First-principles data

| compound | space group | method | remark | result |
|---|---|---|---|---|
| CeIrBe | P4/nmm | r2SCAN | the magnetic order is undecided | largest site-resolved magnetic moment 0.71 Bohr magnetons; saturation magnetization 0.00 T; abs((N_↑ − N_↓)/(N_↑ + N_↓)) at EF 0.0 %; energy of the lowest non-ferromagnetic order relative to the ferromagnetic state -1 meV per magnetic atom |
| La₅Y | P6₃/mmc | r2SCAN | - | largest site-resolved magnetic moment 0.50 Bohr magnetons; abs((N_↑ − N_↓)/(N_↑ + N_↓)) at EF 0.0 % |
| CrRu₃ | P6₃/mmc | r2SCAN | - | largest site-resolved magnetic moment 2.39 Bohr magnetons; saturation magnetization 0.17 T; abs((N_↑ − N_↓)/(N_↑ + N_↓)) at EF 3 %; energy of the lowest non-ferromagnetic order relative to the ferromagnetic state 17 meV per magnetic atom |
| GaCrSbO₆ | P4₂nm | r2SCAN+U | the magnetic order is undecided | largest site-resolved magnetic moment 1.75 Bohr magnetons; saturation magnetization 0.00 T; energy of the lowest non-ferromagnetic order relative to the ferromagnetic state 0.0 meV per magnetic atom |